Q: What does hybrid DFT (HSE06) give for monoclinic barium palladium fluoride BaPdF$_5$(100) surface (C2/c) (F-terminated, with F and BaPdF beneath, from the bulk band edges)?
A: The surface ionization potential (IP) is 9.05 eV.